First-principles data

Compound	Symmetry	Case	Theory	V/N [Å^3/atom]
Fe1 P1 S1	Pmn2_1	-	DFT-r2SCAN	13.5
Ca3WInAs5	Pm	-	DFT-r2SCAN	25.3
copper nickel tin antimonide Cu5NiSn3Sb3	R3	-	PET-OMat-S (machine-learned potential)	19.1
BaCa2GaO4F	I4/mcm	-1% biaxial strain in the (001) plane	PET-OMat-S (machine-learned potential)	14.0
intermetallic MgHfIrIn	F-43m	-	DFT-HSE06	18.1
potassium tin hydride K2SnH6	Fm-3m	-	DFT (LDA)	13.6
calcium iron silicide CaFe3Si2	P6/mmm	-	DFT-r2SCAN	14.6
intermetallic HfZrPt2Ga4	Amm2	-	DFT-r2SCAN	16.7
intermetallic MnFePtNi3	P4mm	-	DFT-PBEsol	11.8
Mg2Hg6S5Se3	P3m1	+1.2% biaxial strain in the (11-20) plane	MACE-MPA-0+D3(BJ) (machine-learned potential)	26.7
Ga1 In4 P1 Sb4	R3m	-	DFT-r2SCAN	32.2
B2 Ca2 Mg1 O6	C2/m	-	DFT-PBEsol	10.3
tin platinum telluride Sn2PtTe6	P-3m1	-	rev-vdW-DF2	30.3
thallium manganese actinium bromide TlMnAcBr6	P-31c	-	r2SCAN+U+rVV10	36.2
sodium plutonium bromide NaPuBr6	R-3	-	r2SCAN+U	33.9
beryllium antimonide BeSb2	P2_1/c	under 5 GPa	DFT-HSE06	24.1